Computed values

DFT-PBEsol run on Cu3In4 (space group Cmmm) finished: volume of the conventional unit cell (Z = 2) = 256.0 Å³